Simulation summary

| crystal | symmetry | system | method | remark | result | measured |
|---|---|---|---|---|---|---|
| Al2Mg4Y | Cmmm | - | DFT (r2SCAN) | metallic, and in good metals electrons carry most of the heat | ratio of bulk to shear moduli (K/G) 1.73; longitudinal wave velocity 5.99 km s⁻¹; transverse elastic wave velocity vt 3.42 km s⁻¹; average sound speed v_avg 3.80 km s⁻¹; Debye temp. 401 K; minimal lattice thermal conductivity (k_min) 0.90 W/(m·K) | - |
| Ni3O16P4Ti | Pm | - | r²SCAN+U | - | logarithmic volume derivative of the magnetic moment 0.93; bulk modulus −V(∂P/∂V) 64.9 GPa | - |
| MgBr2(0001)/Bi2Te3(0001) junction | - | - | r²SCAN+rVV10 | - | work of separation per unit area 0.177 J/m²; shortest film–substrate distance 3.79 Å; interface dipole potential step ΔV -0.0430 eV | - |
| CsK2Au3P2 | R-3m | - | r²SCAN+rVV10 | - | formation energy per atom -0.58 eV atom⁻¹ | - |
| HfPt3Se10Sn | P3m1 | - | optB88-vdW | doubtful: it includes the strain energy of another functional's geometry | formation energy per atom -0.56 eV atom⁻¹ | - |
| FeHfMnTa | F-43m | - | DFT (r2SCAN) | - | real part of the dielectric function at 633 nm 17; imaginary permittivity ε″ at 633 nm 25 | - |
| Au4LaY3 | R-3m | - | DFT (r2SCAN) | - | width of the hyperbolic frequency range 0.00 eV; interband ε2 averaged over 800–2500 nm 33 | - |
| NiPdRhTi | Pmmm | - | DFT (r2SCAN) | - | DOS at the Fermi level 0.48 per eV per atom | - |
| CaPd2Zr | P4/mmm | - | DFT (r2SCAN) | - | interband ε2 at 0.5 eV 28; interband ε2 at 0.75 eV 32; interband ε2 at 1 eV 37; interband ε2 at 1.25 eV 26; interband ε2 at 1.5 eV 17; interband ε2 at 2 eV 10 | - |
| Ti4Mn2O | Fd-3m | j: 0.95, double counting: fixed, bands: pbesol, kelvin: 600 | PBEsol+DMFT at 600 K with J = 0.95 eV and a fixed double counting | - | smaller of the magnetic-ion shares of the valence and conduction band edge states in DMFT, taken as 0 when no gap exists or a wide band sets it 0.00 % | - |
| YVO4 | I41/amd | - | B3LYP | - | calculated band gap 4.79 eV | optical gap 4.0 eV (absorption edge, approximate) |
| AgBaFeNaO8V2 | P3m1 | (0001) in-plane biaxial strain of +1% | HSE06+BSE | doubtful: a missing or small moment may come from starting with too little spin, or none | lowest optically allowed excitonic transition energy 2.581 eV | - |
| Ba9Mg4N | I4/m | - | DFT (r2SCAN) | - | formation energy per atom -0.14 eV atom⁻¹ | - |
| Ca3Si4Zn4 | Immm | - | DFT (r2SCAN) | - | R(450 nm) 50 %; R(550 nm) 44 %; R(633 nm) 42 %; R(650 nm) 41 % | - |
| K2N2O5 (101) surface | P-1 | - | DFT (r2SCAN) | - | surface energy 0.15 J/m² | - |
| Ti5Al2C3(0001)/cubic HfO2(111) junction | - | - | r²SCAN+rVV10 | this method failed a lab check: work of separation | work of separation per unit area 2.08 J/m² | - |
| cubic BiLi3 | Fm-3m | - | HSEsol | - | formation energy per atom -0.65 eV atom⁻¹ | formation enthalpy -55.5 kcal/mol (298 K) |
| BiCrPd5 | P4/mmm | - | DFT (r2SCAN) | - | Cr 3d electron count per atom (filled states) 4.8; barycentre of the filled part of the Cr 3d band referenced to the Fermi energy -1.66 eV; Pd 4d electron count per atom (filled states) 9.4; barycentre of the filled part of the Pd 4d band referenced to the Fermi energy -2.81 eV; Bi 6s electron count per atom (filled states) 1.7; barycentre of the filled part of the Bi 6s band referenced to the Fermi energy -11.45 eV | - |
| C2TiW2 | Immm | - | DFT-PBEsol | - | bulk modulus B0 270 GPa | - |
| MnRhSi | Pnma | - | DFT (r2SCAN) | - | bulk modulus B0 156 GPa | - |
| CsHg2InTe4 | I222 | - | DFT (r2SCAN) | - | calculated direct band gap 1.697 eV | - |
| Sc3C2Cl | P-3m1 | - | hybrid DFT (HSE06) | - | calculated minimum vertical gap between the valence and conduction bands 1.29 eV | - |
| Hg2Ni2OF6 | Fd-3m | at 600 K | r²SCAN+U | - | upper cut-off frequency enclosing 50% of the integrated spectral thermal conductivity κ(ω) 40 1/cm; upper cut-off frequency enclosing 90% of the integrated spectral thermal conductivity κ(ω) 273 1/cm | - |
| Bi2In4PSb | I-4 | - | PET-MAD-S 1.6+D3(BJ) (machine-learned potential) | - | Hill-averaged shear modulus GH 21.14 GPa; Hill Young's modulus EH 54.86 GPa; maximum zone-centre phonon frequency ω_max of the modelled cell 293.3 1/cm; enthalpy of mixing ΔH_mix from the I-42d end members In2SbBi and In2PBi 7.475 meV atom⁻¹; Hill-averaged Poisson ratio 0.297; polycrystalline longitudinal elastic wave velocity vl 3.379 km s⁻¹ | - |